First-principles data

1. trigonal Nb<sub>2</sub>CSe<sub>2</sub> in P-3c1: r2SCAN+rVV10 magnetic moment per formula unit 0.00 μB
2. tetragonal CoNiPd<sub>2</sub> in P4/mmm: r2SCAN meta-GGA magnetic moment per formula unit 3.55 μB
3. double perovskite lanthanum magnesium titanate: r2SCANh magnetic moment per formula unit 0.00 μB
4. cubic GdRh in Pm-3m: BEEF-vdW magnetic moment per formula unit 7.0 μB
5. orthorhombic Rb<sub>3</sub>Mg<sub>3</sub>CH<sub>3</sub>Cl<sub>8</sub> in Pmm2: r2SCAN+rVV10 magnetic moment per formula unit 0.00 μB
6. cubic Cs<sub>3</sub>Mn<sub>2</sub>O<sub>5</sub> in I2<sub>1</sub>3: r2SCAN+U magnetic moment per formula unit 7.0 μB
7. CoMoN2 in P63mc: GGA-PBEsol (remark: another spin order may be lower) magnetic moment per formula unit 0.85 μB
8. trigonal Zr<sub>4</sub>WGe<sub>3</sub> in P-31m: r2SCAN meta-GGA magnetic moment per formula unit 0.00 μB
9. CsCl-type YbMg: r2SCAN meta-GGA magnetic moment per formula unit 0.00 μB
10. tetragonal Mn<sub>5</sub>Fe<sub>3</sub>N<sub>2</sub> in I4/mmm: r2SCAN meta-GGA (remark: another spin order may be lower) magnetic moment per formula unit 25.16 μB
11. rhombohedral GdScO<sub>2</sub> in R-3m: r2SCAN meta-GGA magnetic moment per formula unit 0.00 μB
12. tetragonal Mn<sub>4</sub>Pt<sub>5</sub> in I4/mmm: DFT-LDA (remark: other calculations of this phase find no net moment) magnetic moment per formula unit 14.82 μB
13. ScHf6Sn2N6 in R-3m: r2SCAN meta-GGA magnetic moment per formula unit 0.00 μB
14. MoBr3 in R-3c: PBE0 (remark: not the ground state) magnetic moment per formula unit 3.0 μB
15. rhombohedral LiFeTi<sub>2</sub>O<sub>6</sub> in R3: r2SCAN+U magnetic moment per formula unit 0.00 μB
16. tetragonal NaTmPb<sub>2</sub> in P4/mmm: r2SCAN meta-GGA (remark: 4f moments left out) magnetic moment per formula unit 0.18 μB
17. tetragonal YBaCuFeO<sub>5</sub> in P4mm: GGA-PBE (remark: other calculations of this phase find no net moment) magnetic moment per formula unit 4.36 μB
18. triclinic VWNi<sub>2</sub> in P-1: r2SCAN meta-GGA (remark: the magnetic order is undecided) magnetic moment per formula unit 0.0 μB
19. Pb4BiFeTi4O15 in No. 35: r2SCAN+U magnetic moment per formula unit 0.00 μB
20. Co2UO6 in P-31m: r2SCAN meta-GGA magnetic moment per formula unit 0.00 μB
21. tetragonal UOs<sub>2</sub>Si<sub>2</sub> in I4/mmm: r2SCAN meta-GGA magnetic moment per formula unit 0.00 μB
22. hexagonal TaNbB<sub>4</sub> in P6/mmm: GGA-PBE magnetic moment per formula unit 0.00 μB
23. Mo2P3 in Cmc21: r2SCAN meta-GGA magnetic moment per formula unit 0.00 μB
24. monoclinic Cu<sub>2</sub>AuF<sub>8</sub> in C2/m: r2SCAN+U+rVV10 magnetic moment per formula unit 1.00 μB
25. wurtzite InN in P63mc: HSE06 hybrid DFT magnetic moment per formula unit 0.00 μB
26. trigonal Mn<sub>4</sub>TaS<sub>8</sub> in P3m1: r2SCAN meta-GGA magnetic moment per formula unit 0.00 μB
27. monoclinic Rb<sub>2</sub>AsSe<sub>2</sub> in P2<sub>1</sub>/c: HSE06+D3 magnetic moment per formula unit 0.00 μB
28. tetragonal Mn<sub>6</sub>GaGe in P4/mmm: GGA-PBE magnetic moment per formula unit 10.85 μB
29. triclinic AgMn(IO<sub>3</sub>)<sub>4</sub> in P-1: r2SCAN+rVV10 magnetic moment per formula unit 0.00 μB
30. monoclinic Nb<sub>2</sub>Co<sub>7</sub> in C2/m: GGA-PBEsol (remark: another spin order may be lower) magnetic moment per formula unit 5.48 μB
31. RuMnTe4 in P2/m: r2SCAN+SOC (remark: other calculations of this phase find no net moment) magnetic moment per formula unit 3.09 μB
32. rhombohedral Sb<sub>6</sub>O<sub>8</sub>S in R-3: HSE06 hybrid DFT magnetic moment per formula unit 0.00 μB